First-principles data

LiGaCl$_{3}$ (Pnma)
functional: r2SCAN
principal EFG component V$_{zz}$ at the Li site: -0.029 ×10²¹ V/m²
asymmetry parameter of the electric field gradient at Li: 0.27
absolute value of the nuclear quadrupole coupling constant of lithium: 0.028 MHz
max. NQR freq. (Li): 0.014 MHz

TiSiAs (P4/nmm)
functional: r2SCAN
principal EFG component V$_{zz}$ at the As site: 6.09 ×10²¹ V/m²
asymmetry parameter of the electric field gradient at As: 0.00
absolute value of the nuclear quadrupole coupling constant of arsenic: 45.8 MHz
max. NQR freq. (As): 22.9 MHz